Fe3LaSi2 (#194)
functional: r²SCAN
atomic volume: 16.3 Å³/atom

Fe4Pt5Rh4 (#87)
functional: r²SCAN
atomic volume: 14.1 Å³/atom

ordered Nb3As0.75P0.25 (#202)
functional: SG4
atomic volume: 16.2 Å³/atom

Ag2HfSO6 (Fm-3m), at 2.5 GPa
functional: r²SCANh
atomic volume: 10.2 Å³/atom